{"compound": "tetragonal LaMgBiSb", "space_group": "P4/nmm", "method": "PET-OMat-S (machine-learned potential)", "volume of the conventional unit cell (8 atoms) [Å³]": 233.1}
{"compound": "orthorhombic Mn3Co2RhAs3", "space_group": "Amm2", "method": "r2SCAN meta-GGA", "volume of the conventional unit cell [Å³]": 249.1, "number of formula units Z": 2}
{"compound": "monoclinic ZrPt2S2Se4", "space_group": "C2/m", "method": "HSE06+D3(BJ)", "volume of the conventional unit cell (18 atoms) [Å³]": 366.9}
{"compound": "orthorhombic DyNiGa4", "space_group": "Cmcm", "method": "r2SCAN meta-GGA", "volume of the conventional unit cell (24 atoms) [Å³]": 400.6}